Simulation summary

Calculations on La2PdAgSb4 [P-4m2] with r²SCAN+rVV10 yield a G of 28.8 GPa, an elastic modulus of 76.1 GPa, a lateral contraction ratio ν of 0.32, a crystal density of 7.87 g/cc, a bulk modulus of elasticity of 71.1 GPa and a universal anisotropy index (5G_V/G_R + K_V/K_R − 6) of 0.50.
With DFT-r2SCAN, we obtain for Ti9MoN10 [P4/m] a G of 189 GPa and an elastic modulus of 470 GPa.
Calculations on KGdTe4 [P4/nbm] with r²SCAN+rVV10 yield a G of 19.9 GPa, an elastic modulus of 49.1 GPa, a lateral contraction ratio ν of 0.23, a crystal density of 5.79 g/cc, a bulk modulus of elasticity of 28.0 GPa and a universal anisotropy index (5G_V/G_R + K_V/K_R − 6) of 1.5.
Calculations on NiPtBi2 [P-3m1] with DFT-r2SCAN yield a G of 36.1 GPa, an elastic modulus of 97.6 GPa, a lateral contraction ratio ν of 0.35, a crystal density of 13.2 g/cc, a bulk modulus of elasticity of 108 GPa and a universal anisotropy index (5G_V/G_R + K_V/K_R − 6) of 0.42.
With DFT-r2SCAN, we obtain for YNb3S6 [P6_3/mcm] a G of 58.4 GPa, an elastic modulus of 145 GPa, a lateral contraction ratio ν of 0.24, a crystal density of 4.60 g/cc, a bulk modulus of elasticity of 91.4 GPa and a universal anisotropy index (5G_V/G_R + K_V/K_R − 6) of 0.11.
Calculations on HfPt8 [I4/mmm] with DFT-r2SCAN yield a G of 86.8 GPa, an elastic modulus of 234 GPa, a lateral contraction ratio ν of 0.35, a crystal density of 20.5 g/cc, a bulk modulus of elasticity of 259 GPa and a universal anisotropy index (5G_V/G_R + K_V/K_R − 6) of 0.37.
Calculations on orthorhombic CsAlH4 with DFT-r2SCAN yield a G of 4.6 GPa, an elastic modulus of 12.0 GPa, a lateral contraction ratio ν of 0.30, a crystal density of 2.30 g/cc, a bulk modulus of elasticity of 9.8 GPa and a universal anisotropy index (5G_V/G_R + K_V/K_R − 6) of 1.6.
With DFT-r2SCAN, we obtain for SrGa3Sn [Imm2] a G of 17.0 GPa, an elastic modulus of 46.0 GPa, a lateral contraction ratio ν of 0.35, a crystal density of 5.80 g/cc, a bulk modulus of elasticity of 51.5 GPa and a universal anisotropy index (5G_V/G_R + K_V/K_R − 6) of 6.2.
With DFT-r2SCAN, we obtain for kyawthuite (BiSbO4) [C2/c] a G of 64 GPa and an elastic modulus of 159 GPa.
With DFT-r2SCAN, we obtain for Sr2MnPd3Ge4 [P-4m2] a G of 32.9 GPa, an elastic modulus of 87.5 GPa, a lateral contraction ratio ν of 0.33, a crystal density of 6.99 g/cc, a bulk modulus of elasticity of 84.8 GPa and a universal anisotropy index (5G_V/G_R + K_V/K_R − 6) of 0.68.
With DFT-r2SCAN, we obtain for Cu2Sc2O5 [Pna21] a G of 67.8 GPa, an elastic modulus of 178 GPa, a lateral contraction ratio ν of 0.31, a crystal density of 4.89 g/cc, a bulk modulus of elasticity of 155 GPa and a universal anisotropy index (5G_V/G_R + K_V/K_R − 6) of 0.44.
With DFT-r2SCAN, we obtain for RbCuZrS3 [Cmcm] a G of 29 GPa and an elastic modulus of 71 GPa.
Calculations on LiAlB2O5 [C2/c] with DFT-r2SCAN yield a G of 25.5 GPa, an elastic modulus of 67.2 GPa, a lateral contraction ratio ν of 0.32, a crystal density of 2.23 g/cc, a bulk modulus of elasticity of 59.4 GPa and a universal anisotropy index (5G_V/G_R + K_V/K_R − 6) of 2.9. In experiments on it, the density is 2.229 g/cm³ (X-ray density, powder XRD).
With DFT-r2SCAN, we obtain for Ni2IrZn [Pmm2] a G of 80.0 GPa, an elastic modulus of 215 GPa, a lateral contraction ratio ν of 0.34, a crystal density of 12.9 g/cc and a bulk modulus of elasticity of 230 GPa.
With DFT-r2SCAN, we obtain for Mg2Ag [I4/mmm] a G of 30.2 GPa, an elastic modulus of 76.7 GPa, a lateral contraction ratio ν of 0.27, a crystal density of 4.48 g/cc, a bulk modulus of elasticity of 54.0 GPa and a universal anisotropy index (5G_V/G_R + K_V/K_R − 6) of 4.1.
Calculations on Zr15VO32 [P1] with r²SCAN+U yield a G of 87.0 GPa, an elastic modulus of 228 GPa, a lateral contraction ratio ν of 0.31, a crystal density of 5.69 g/cc, a bulk modulus of elasticity of 199 GPa and a universal anisotropy index (5G_V/G_R + K_V/K_R − 6) of 0.41.